When orthorhombic Mg2Sc3TiC2Sn2 [Fmmm, orthorhombic] is calculated with r²SCAN, the unit cell volume is 696.9 Å³, the number of formula units Z is 4 and the volume per atom is 17.42 Å³. When TiNiP [Pnma] is calculated with r²SCAN, the unit cell volume (Z = 4) is 147.7 Å³. We ran MACE-MPA-0+D3(BJ) (machine-learned potential) on In3AlP4 [P3m1] and found that its cell volume V is 195.0 Å³, its number of formula units Z is 1 and its volume per atom is 24.37 Å³. We ran r²SCAN on β-Ag2Se and found that its conventional cell volume is 241.4 Å³, its number of formula units Z is 4 and its volume per atom is 20.12 Å³. When rhombohedral sodium tantalum nitride (NaTaN2) [R-3m, rhombohedral] is calculated with r²SCAN, the unit cell volume (hexagonal axes, 12 atoms) is 168.3 Å³ and the volume per atom is 14.03 Å³. When orthorhombic vanadium zirconium tin hydride (V2ZrSnH2) [Pmm2, orthorhombic] is calculated with GGA-PBE, the cell volume V (Z = 1) is 76.06 Å³. We ran r²SCAN+rVV10 on orthorhombic MnCN2 [Pnma, orthorhombic] and found that its cell volume V (16 atoms) is 174.6 Å³. When tetragonal CaPdSn intermetallic [P4/nmm, tetragonal] is calculated with LDA, the unit-cell volume is 138.0 Å³ and the number of formula units Z is 2. We ran LDA on zinc-blende ZnS and found that its unit-cell volume is 149.4 Å³ and its number of atoms in the cell is 8. When monoclinic Mo4Re intermetallic [C2/m, monoclinic] is calculated with GGA-PBEsol, the conventional cell volume (Z = 2) is 151.9 Å³. We ran revTPSS on cubic LiMgPdSn intermetallic [F-43m, cubic] and found that its unit cell volume is 265.6 Å³ and its number of atoms in the cell is 16. When PaPt2 [I4/mmm] is calculated with r²SCAN, the unit cell volume (Z = 4) is 236.6 Å³ and the volume per atom is 19.72 Å³.